DFT results

Compound, Space group, Theory, Mean Te–neighbor distance (3 nearest neighbors) [Å], Mean S–neighbor distance (3 nearest neighbors) [Å]
In2Ga4Te3SSe2, "Cm, #8", r²SCAN+D3(BJ), 2.705, 2.468